Calculated properties

Formula; Symmetry; System; Method; Remark; Result; experimental value
WS2(0001)/As2Te3(201) interface; -; -; r2SCAN+rVV10; -; "work of separation per unit area 0.236 J/m²; shortest nearest-neighbour distance across the interface 3.40 Å; interfacial dipole shift 0.0879 eV"; -
α-Ca(BH4)2; Fddd; (001) surface, ending in 2 H over BH2, from the bulk band edges; HSE06; -; surface ionization potential (IP) 8.35 eV; -
Hf5In3B; P63/mcm; -; r2SCAN; -; worst-axis resistivity scaling figure of merit ρ_0 × λ 70.3 ×10⁻¹⁶ Ω m²; -
SrCdC2N4; R-3m; superlattice with 2/2 periodicity; PBEsol; -; V/N 14.9 A^3/atom; -
Cu2In2SeS3; C2; at a temperature of 300 K; r2SCAN; -; "third-order force as a percentage of the second-order force for classical thermal displacements 23; percent of heat-carrying phonon scattering due to four-phonon processes 17; percentage of lattice thermal conductivity from wave-like tunnelling 2"; -
chalcopyrite MgSnAs2; I-42d; Fe on Sn's site, in the growth that favours it most; r2SCAN+rVV10 with HSE06 band edges; -; "energy of formation for net charge 0 with the electron chemical potential at the VBM 1.97 eV; energy of formation for net charge -1 with the electron chemical potential at the VBM 2.22 eV; energy of formation for net charge -2 with the electron chemical potential at the VBM 3.65 eV"; -
Cs2Ce2CdS6; C2/m; -; r2SCAN+rVV10 shifted to the HSE06 gap; -; "long-wavelength index of refraction 2.29; ε_inf 5.27; index of refraction at 589 nm 2.59; optical birefringence (λ → ∞) 0.235; 589 nm birefringence 0.440; optical absorption edge at 1 μm⁻¹ (direct transitions only) 2.41 eV"; -
TaV2C(010) slab; Cmcm; C-terminated, with 2 V beneath; r2SCAN; -; work function 4.35 eV; -
NaLiBe2P2; P-3m1; -; PBEsol; without LO-TO splitting; highest optical phonon frequency at Γ 673 cm^-1; -
AgHg2InSeS3; Cm; -; HISS+SOC; -; "harmonic mean of the directional hole effective masses 0.346 mₑ; enthalpy of mixing ΔH_mix from the Cm end members AgHg2InS4 and AgHg2InSe4 4.669 meV atom⁻¹"; -
TiPdAu; I4mm; -; LDA; -; V/N 15.2 A^3/atom; -
cubic VN; -; -; r2SCAN; -; "directionally averaged linear thermal expansion coefficient α_L at 100 K 1.2 ×10⁻⁶ K⁻¹; directionally averaged linear thermal expansion coefficient α_L at 200 K 3.4 ×10⁻⁶ K⁻¹; directionally averaged linear thermal expansion coefficient α_L at 300 K 4.8 ×10⁻⁶ K⁻¹; directionally averaged linear thermal expansion coefficient α_L at 400 K 5.6 ×10⁻⁶ K⁻¹; directionally averaged linear thermal expansion coefficient α_L at 500 K 6.1 ×10⁻⁶ K⁻¹; directionally averaged linear thermal expansion coefficient α_L at 700 K 6.6 ×10⁻⁶ K⁻¹"; linear thermal expansion coefficient 9.2 10⁻⁶/K (293 to 1373 K)
1L-WTeSe/1L-ZrSe2; -; -; r2SCAN+rVV10 with HSE06 band edges; this method failed a lab check: barrier for holes; barrier height for holes going from ZrSe2 to WTeSe -0.528 eV; -
Na17Al5O16; Cm; -; r2SCAN; -; "K/μ 1.72; speed of sound (longitudinal) 6.77 km s⁻¹; S-wave velocity V_S 3.87 km s⁻¹; Debye velocity 4.30 km s⁻¹; Θ_D 542 K; theoretical minimum κ_L 1.4 W/mK"; -
CaPd4ZnSn2; R-3m; -; r2SCAN; -; N(E_F) including spin-orbit coupling 0.38 per eV per atom; -
Cd3ZnO4; Cmmm; -; r2SCAN; -; "elastic stiffness C44 59.1 GPa; elastic stiffness C55 36.4 GPa; elastic stiffness C66 60.6 GPa"; -
SrZnGaAl2; Imm2; -; r2SCAN; -; "σ_abs/V for a small spherical nanoparticle in water at λ = 400–700 nm 11 μm²/μm³; σ_abs/V for a small spherical nanoparticle in water at λ = 700–1350 nm 5.8 μm²/μm³"; -
TaS2(0001)/PdCu3(111) interface; -; -; r2SCAN+rVV10; -; "work of separation per unit area 1.61 J/m²; shortest nearest-neighbour distance across the interface 2.22 Å; contact potential difference Φ(TaS2) − Φ(PdCu3) 1.26 eV"; -
GeSe; Imm2; -; r2SCAN+rVV10; -; "hull distance 105 meV atom⁻¹; E_coh per atom 3.52 eV atom⁻¹; density 4.96 g cm⁻³"; "GeSe (Pnma): cohesive energy 642 kJ/mol (heats of formation); GeSe (orthorhombic, Pnma): density 5.52 g/cm³"
BaMg2Cu2; C2/m; -; r2SCAN; -; "modulus of elasticity in shear 18.5 GPa; E 47.1 GPa; Poisson's ratio (μ) 0.27; density 4.21 g cm⁻³; bulk modulus under hydrostatic loading 33.3 GPa; universal anisotropy index (5G_V/G_R + K_V/K_R − 6) 0.41"; -
Li8GeO6; P63cm; -; r2SCAN; -; "m_e* (DOS) 0.63 mₑ; 300 K effective density of conduction-band states N_C 1.2e+19 per cm³; CB1–CB2 separation 0.85 eV; m_h 6.7 mₑ; density-of-states mass m_d* for holes 11 mₑ; valence-band effective DOS at 300 K 8.7e+20 per cm³"; -
Y3MnAlS7; P63; -; r2SCAN; -; "u_rms of S along c at 298 K 0.087 Å; rms displacement of S perpendicular to c at 298 K 0.089 Å"; -
AgTaWMo; Pm; -; LDA; -; formation energy from the elements 0.29 eV atom⁻¹; -
NbN(100)/monolayer PdS2; -; -; r2SCAN+rVV10; the sheet didn't stay whole; "sheet-to-surface distance 2.51 Å; WF of the contact 3.13 eV"; -